Al8Fe4La in I4/mmm, under 5 GPa / PBEsol+DMFT / γel: 115.82 mJ/(mol K²)
Bi2RuSc6 in P-62m / DFT (r2SCAN) / E_hull: 3 meV/atom / crystal binding energy relative to isolated atoms: 4.50 eV atom⁻¹ / N(EF): 0.70 per eV per atom / unrenormalized Sommerfeld coefficient γ0: 14.85 mJ/(mol K²) / density ρ: 6.28 g/cc / SOC-corrected formation energy: -0.586 eV atom⁻¹
Ag6F12Pd in R-3 / DFT (r2SCAN) / molar heat capacity at constant volume at 50 K: 154 J/(mol K) / molar heat capacity at constant volume at 100 K: 283 J/(mol K) / molar heat capacity at constant volume at 200 K: 393 J/(mol K) / molar heat capacity at constant volume at 298 K: 431 J/(mol K) / molar heat capacity at constant volume at 600 K: 462 J/(mol K) / molar heat capacity at constant volume at 1000 K: 469 J/(mol K)
RuTaTiW in P4mm / DFT (r2SCAN) / E_hull: 99 meV/atom / crystal binding energy relative to isolated atoms: 7.10 eV atom⁻¹ / N(EF): 0.52 per eV per atom / unrenormalized Sommerfeld coefficient γ0: 4.96 mJ/(mol K²) / density ρ: 13.56 g/cc / SOC-corrected formation energy: -0.372 eV atom⁻¹